Crystal, Space group, Theory, Result, experiment
PdV₄, "Fmmm, no. 69", r2SCAN, modulus of elasticity in shear 49.5 GPa; tensile modulus 137 GPa; Poisson's coefficient ν 0.39; ρ 7.60 g cm⁻³; bulk modulus (K) 199 GPa; A_U 0.90, -
AlGaPd₂Ba, "P4/nmm, no. 129", r2SCAN, modulus of elasticity in shear 14.1 GPa; tensile modulus 39.1 GPa; Poisson's coefficient ν 0.39; ρ 6.91 g cm⁻³; bulk modulus (K) 51.2 GPa; A_U 6.2, -
CrNb4S8, P63/mmc, r2SCAN, modulus of elasticity in shear 66.2 GPa; tensile modulus 157 GPa; Poisson's coefficient ν 0.19; ρ 4.83 g cm⁻³; bulk modulus (K) 80.0 GPa; A_U 0.27, -
PtSrF₆, "R3̄m, no. 166", r2SCAN, modulus of elasticity in shear 24.6 GPa; tensile modulus 65.6 GPa; Poisson's coefficient ν 0.33; ρ 6.19 g cm⁻³; bulk modulus (K) 64.7 GPa; A_U 1.2, -
TiY₅N₆, "C2/m, no. 12", r2SCAN, modulus of elasticity in shear 135 GPa; tensile modulus 325 GPa; Poisson's coefficient ν 0.20; ρ 5.85 g cm⁻³; bulk modulus (K) 182 GPa; A_U 0.00, -
TbZnSn, P63/mmc, r2SCAN, modulus of elasticity in shear 50.0 GPa; tensile modulus 122 GPa; Poisson's coefficient ν 0.22; ρ 8.21 g cm⁻³; bulk modulus (K) 68.5 GPa; A_U 0.50, -
ScInB₂O₆, "R3̄, no. 148", r2SCAN, modulus of elasticity in shear 82.4 GPa; tensile modulus 214 GPa; Poisson's coefficient ν 0.30; ρ 4.49 g cm⁻³; bulk modulus (K) 168 GPa; A_U 0.67, -
BaAl2GeO6, C2/c, r2SCAN, modulus of elasticity in shear 30.3 GPa; tensile modulus 75.9 GPa; Poisson's coefficient ν 0.25; ρ 4.25 g cm⁻³; bulk modulus (K) 25.7 GPa; A_U 6.9, -
SnFeYLa₂, "P4/mmm, no. 123", r2SCAN, modulus of elasticity in shear 37.3 GPa; tensile modulus 91.8 GPa; Poisson's coefficient ν 0.23; ρ 6.52 g cm⁻³; bulk modulus (K) 57.1 GPa; A_U 0.07, -
CdCuTlSiS₄, "P3₁, no. 144", r2SCAN, modulus of elasticity in shear 25 GPa; tensile modulus 65 GPa, -
beta1-AlCu₃, "Fm3̄m, no. 225", r2SCAN, modulus of elasticity in shear 43 GPa; tensile modulus 118 GPa, "AlCu3 (bcc, Im-3m): Young's modulus 81.4 GPa (polycrystal, 873 K)"
Gd2Cu2Tl, P4/mbm, r2SCAN, modulus of elasticity in shear 35 GPa; tensile modulus 91 GPa, -